Simulation summary

Sc3Ti5N8 (space group R-3m, #166) | r2SCAN meta-GGA | unit cell volume (hexagonal axes) 483.8 Å³ | number of formula units Z 3